We ran r²SCAN on Hf6Zr3N (Cmc21) and found that its modulus of elasticity in shear is 66 GPa and its E-modulus is 167 GPa.
When Ba8PdAgAu2 (P2/m) is calculated with r²SCAN, the modulus of elasticity in shear is 7.1 GPa, the E-modulus is 18.6 GPa, the Poisson ratio (ν) is 0.31, the theoretical density is 4.84 g/cm³, the hydrostatic bulk modulus is 16.0 GPa and the universal elastic anisotropy (A$_{U}$) is 0.27.
When Ni$_{3}$Cd$_{2}$Ga$_{2}$ (I4/mmm, no. 139) is calculated with r²SCAN, the modulus of elasticity in shear is 41 GPa and the E-modulus is 111 GPa.
When HfTiC2 (R-3m) is calculated with r²SCAN, the modulus of elasticity in shear is 189 GPa, the E-modulus is 452 GPa, the Poisson ratio (ν) is 0.20, the theoretical density is 9.17 g/cm³, the hydrostatic bulk modulus is 250 GPa and the universal elastic anisotropy (A$_{U}$) is 0.00.
When NaV3O8 (P21/m) is calculated with r2SCAN+rVV10, the modulus of elasticity in shear is 39 GPa and the E-modulus is 96 GPa.
We ran r2SCAN+rVV10 on Cu$_{2}$P$_{2}$O$_{7}$ (P$\bar{1}$, no. 2) and found that its modulus of elasticity in shear is 48 GPa and its E-modulus is 119 GPa.
When Cu$_{2}$ZrSe$_{2}$S (C2/m, no. 12) is calculated with r²SCAN, the modulus of elasticity in shear is 23.9 GPa, the E-modulus is 62.6 GPa, the Poisson ratio (ν) is 0.31, the theoretical density is 5.50 g/cm³, the hydrostatic bulk modulus is 50.3 GPa and the universal elastic anisotropy (A$_{U}$) is 0.79.
We ran r2SCAN+rVV10 on Y$_{4}$BiPSe$_{2}$ (P2/m, no. 10) and found that its modulus of elasticity in shear is 48.7 GPa, its E-modulus is 121 GPa, its Poisson ratio (ν) is 0.24, its theoretical density is 6.18 g/cm³, its hydrostatic bulk modulus is 77.9 GPa and its universal elastic anisotropy (A$_{U}$) is 0.90.
We ran r²SCAN on Ba2InO3I (P4/nmm) and found that its modulus of elasticity in shear is 21 GPa and its E-modulus is 52 GPa.
We ran r²SCAN on MnAuSb (F-43m) and found that its modulus of elasticity in shear is 22.7 GPa, its E-modulus is 62.7 GPa, its Poisson ratio (ν) is 0.38, its theoretical density is 9.40 g/cm³, its hydrostatic bulk modulus is 87.4 GPa and its universal elastic anisotropy (A$_{U}$) is 1.2.
We ran r²SCAN on AgBiO$_{2}$ (P6$_{3}$/mmc, no. 194) and found that its modulus of elasticity in shear is 18.4 GPa, its E-modulus is 52.0 GPa, its Poisson ratio (ν) is 0.41, its theoretical density is 7.88 g/cm³, its hydrostatic bulk modulus is 94.1 GPa and its universal elastic anisotropy (A$_{U}$) is 4.2.
We ran r²SCAN on Ca$_{2}$RhPd$_{3}$Ge$_{4}$ (P$\bar{4}$m2, no. 115) and found that its modulus of elasticity in shear is 36.9 GPa, its E-modulus is 99.4 GPa, its Poisson ratio (ν) is 0.35, its theoretical density is 7.16 g/cm³, its hydrostatic bulk modulus is 106 GPa and its universal elastic anisotropy (A$_{U}$) is 0.19.
When FeCo$_{3}$Sb$_{12}$ (R$\bar{3}$, no. 148) is calculated with r²SCAN, the modulus of elasticity in shear is 62.8 GPa, the E-modulus is 152 GPa, the Poisson ratio (ν) is 0.21, the theoretical density is 7.50 g/cm³, the hydrostatic bulk modulus is 88.2 GPa and the universal elastic anisotropy (A$_{U}$) is 0.16.
When CaHf(AsO$_{4}$)$_{2}$ (I$\bar{4}$m2, no. 119) is calculated with r²SCAN, the modulus of elasticity in shear is 69.4 GPa, the E-modulus is 181 GPa, the Poisson ratio (ν) is 0.30, the theoretical density is 5.61 g/cm³, the hydrostatic bulk modulus is 149 GPa and the universal elastic anisotropy (A$_{U}$) is 1.7.
We ran r2SCAN+U on SrNi(SeO$_{4}$)$_{2}$ (R$\bar{3}$, no. 148) and found that its modulus of elasticity in shear is 35.7 GPa, its E-modulus is 89.7 GPa, its Poisson ratio (ν) is 0.26, its theoretical density is 4.72 g/cm³, its hydrostatic bulk modulus is 58.5 GPa and its universal elastic anisotropy (A$_{U}$) is 0.70.
When Li$_{3}$GaP$_{2}$ (Cmce, no. 64) is calculated with r²SCAN, the modulus of elasticity in shear is 43 GPa and the E-modulus is 100 GPa.
When CaCoGa6 (P4/mmm) is calculated with r²SCAN, the modulus of elasticity in shear is 38.5 GPa, the E-modulus is 99.7 GPa, the Poisson ratio (ν) is 0.29, the theoretical density is 6.11 g/cm³, the hydrostatic bulk modulus is 80.8 GPa and the universal elastic anisotropy (A$_{U}$) is 0.11.
When TaVW6 (Cmmm) is calculated with r²SCAN, the modulus of elasticity in shear is 129 GPa, the E-modulus is 337 GPa, the Poisson ratio (ν) is 0.31, the theoretical density is 17.6 g/cm³, the hydrostatic bulk modulus is 291 GPa and the universal elastic anisotropy (A$_{U}$) is 0.09.
We ran r²SCAN on Ca3Pt7Al2 (R-3m) and found that its modulus of elasticity in shear is 61.9 GPa, its E-modulus is 162 GPa, its Poisson ratio (ν) is 0.31, its theoretical density is 11.7 g/cm³, its hydrostatic bulk modulus is 141 GPa and its universal elastic anisotropy (A$_{U}$) is 0.39.
We ran r2SCAN+U on BiNi$_{2}$SbO$_{6}$ (R3, no. 146) and found that its modulus of elasticity in shear is 66.1 GPa, its E-modulus is 174 GPa, its Poisson ratio (ν) is 0.32, its theoretical density is 7.58 g/cm³, its hydrostatic bulk modulus is 155 GPa and its universal elastic anisotropy (A$_{U}$) is 0.17.
We ran r²SCAN on Ba$_{3}$Mg$_{3}$In$_{8}$ (Immm, no. 71) and found that its modulus of elasticity in shear is 26.3 GPa, its E-modulus is 64.2 GPa, its Poisson ratio (ν) is 0.22, its theoretical density is 5.69 g/cm³, its hydrostatic bulk modulus is 38.1 GPa and its universal elastic anisotropy (A$_{U}$) is 0.53.
We ran r²SCAN on Ho$_{2}$MgTiO$_{6}$ (P2$_{1}$/c, no. 14) and found that its modulus of elasticity in shear is 100 GPa and its E-modulus is 253 GPa.
When Ni$_{7}$Ga$_{3}$ (C2/m, no. 12) is calculated with r²SCAN, the modulus of elasticity in shear is 78.7 GPa, the E-modulus is 208 GPa, the Poisson ratio (ν) is 0.32, the theoretical density is 9.16 g/cm³, the hydrostatic bulk modulus is 196 GPa and the universal elastic anisotropy (A$_{U}$) is 1.4.
We ran r²SCAN on La$_{2}$Rh$_{2}$Sn (C2/c, no. 15) and found that its modulus of elasticity in shear is 22.8 GPa, its E-modulus is 63.2 GPa, its Poisson ratio (ν) is 0.39, its theoretical density is 8.51 g/cm³, its hydrostatic bulk modulus is 91.6 GPa and its universal elastic anisotropy (A$_{U}$) is 0.49.